Calculated properties

orthorhombic CuGa$_{3}$Sc$_{2}$ in Pmm2 by HSE06 → volume of the unit cell 103.5 Å³, number of atoms in the cell 6
tetragonal AgBaFSe in P4/nmm by r2SCAN → cell volume 179.9 Å³, number of atoms in the cell 8
rhombohedral Br$_{2}$IRb in R$\bar{3}$m by AM05 → conventional cell volume (hexagonal axes) 440.3 Å³, number of formula units Z 3
V2CrRuP4 in Cmce by r2SCAN → volume of the conventional unit cell (32 atoms) 442.6 Å³
tetragonal EuIn$_{2}$Ir$_{4}$Si$_{4}$ in I$\bar{4}$2m by PBE+U → unit cell volume (Z = 2) 407.0 Å³, volume per atom 18.50 Å³
tetragonal AgP$_{2}$Zr in P4/nmm by MACE-MPA-0 (machine-learned potential) → volume of the conventional unit cell 133.5 Å³, number of atoms in the cell 8
tetragonal GeIr$_{4}$Sc$_{2}$Sn in P4/nmm by HISS → unit cell volume 248.2 Å³, number of formula units Z 2
NaEr(SO4)2 in P21/m by r2SCAN → unit cell volume (Z = 2) 299.8 Å³, volume per atom 12.49 Å³
CuGa3As2Se2 in P-4m2 by HSE06 → unit cell volume (Z = 1) 180.5 Å³, volume per atom 22.57 Å³
orthorhombic Si$_{4}$Ta$_{3}$V in Pmmm by PBEsol → cell volume (8 atoms) 118.4 Å³, volume per atom 14.80 Å³
trigonal ordered In$_{0.5}$Al$_{0.5}$P in P3m1 by PBEsol → cell volume V (4 atoms) 91.23 Å³
hexagonal Li$_{8}$O$_{6}$Sn in P6$_{3}$cm by PBEsol → unit cell volume (Z = 2) 296.6 Å³, volume per atom 9.885 Å³
Cd12Ge17B8O58 in P-4 by PBE → volume of the conventional unit cell 1097 Å³, number of atoms in the cell 95
IrCu4Al5 in C2/m by MACE-MPA-0 (machine-learned potential) → unit cell volume 286.6 Å³, number of atoms in the cell 20
Ba4BiI5 in Immm by r2SCAN → cell volume (20 atoms) 995.1 Å³, volume per atom 49.76 Å³
B2 TaW by r2SCAN → cell volume V (2 atoms) 33.60 Å³